Calculated properties

1. Y2Rh2Si (C2/c, monoclinic): DFT-r2SCAN net magnetization 0.00 μB per atom
2. NaVO(PO4) (P21/c): r2SCAN+U net magnetization 0.00 μB per atom
3. K3MoTe4 (I-43m, cubic): DFT-r2SCAN net magnetization 0.12 μB per atom
4. Sr3Al2P4 (C2/c, monoclinic): r2SCAN+rVV10 net magnetization 0.00 μB per atom
5. Fe3GaAl (R-3m, rhombohedral): DFT-r2SCAN net magnetization 1.29 μB per atom
6. YRh5 (P6/mmm, hexagonal): DFT-r2SCAN net magnetization 0.00 μB per atom
7. PtAu2ZrO5 (Pm): DFT-r2SCAN net magnetization 0.02 μB per atom
8. Zr3CO4 (P21/m): r2SCAN+rVV10 net magnetization 0.00 μB per atom
9. Ca3Rh2Bi3 (Cmcm, orthorhombic): DFT-PBEsol net magnetization 0.00 μB per atom
10. CeRePO (P4/nmm): DFT-r2SCAN net magnetization 0.16 μB per atom
11. Sc3Co2In (P4/mmm, tetragonal): DFT-r2SCAN net magnetization 0.22 μB per atom
12. MoCo3Pt4 (I4/mmm, tetragonal): TASK (remark: doubtful) net magnetization 0.78 μB per atom
13. TiBrI2 (Ama2, orthorhombic), +2% [010] uniaxial strain: M06-SX net magnetization 0.25 μB per atom
14. NiMoO3 (R-3, rhombohedral), (0001) plane strained biaxially by -2%: DFT-HSE06 (remark: doubtful: the run may have ended in a false, metastable or unconverged electronic or spin state) net magnetization 0.20 μB per atom
15. Tl3CaNi2F9 (P-3m1, trigonal): r2SCAN+U net magnetization 0.00 μB per atom
16. SrIr2 (Fd-3m): DFT-r2SCAN net magnetization 0.16 μB per atom
17. Sc6MgAl3 (P21/m): DFT-r2SCAN net magnetization 0.00 μB per atom
18. Cs3NpO4(OH)2·3H2O (C2/c, monoclinic): DFT-r2SCAN net magnetization 0.00 μB per atom
19. Sc2V3Ge4 (P2_1/c, monoclinic): DFT-r2SCAN net magnetization 0.00 μB per atom
20. CeBiTe (P4/nmm, tetragonal), (100) plane strained biaxially by -4.5%: DFT-r2SCAN (remark: doubtful: the cells may be in different spin or electronic states, so their differences needn't come from the stated change) net magnetization 0.26 μB per atom
21. HfV2O4 (I4_1/amd, tetragonal): TASK net magnetization 0.00 μB per atom
22. BePtO3 (R-3c, rhombohedral): DFT-HSE06 net magnetization 0.00 μB per atom
23. DyMg2Rh3 (I4/mmm, tetragonal): DFT-r2SCAN (remark: 4f moments left out) net magnetization 0.00 μB per atom
24. Mg2TiO2(BO3) (Pbam, orthorhombic): DFT-r2SCAN net magnetization 0.00 μB per atom
25. Hf4CoNiP2 (Pm, monoclinic): DFT-r2SCAN net magnetization 0.00 μB per atom
26. NbCoNiAl (F-43m, cubic), +1% [111] uniaxial strain: optB88-vdW net magnetization 0.21 μB per atom
27. BSe (P-3m1, trigonal): vdW-DF-cx net magnetization 0.00 μB per atom
28. CaMn2Sn2 (I4/mmm, tetragonal), with the lattice vectors of BaMn2Sn2: DFT-PBEsol net magnetization 0.00 μB per atom
29. MgVO3 (Cmcm, orthorhombic), (010) plane strained biaxially by -2%: DFT-HSE06 net magnetization 0.20 μB per atom
30. ordered CsCeTe0.5S1.5 (P3m1, trigonal): r2SCAN+rVV10 net magnetization 0.25 μB per atom
31. Li7Cu5Mn12O32 (R3, rhombohedral): r2SCAN+U net magnetization 0.57 μB per atom
32. MnPdTe4 (C2/m, monoclinic): r2SCAN+rVV10 net magnetization 0.00 μB per atom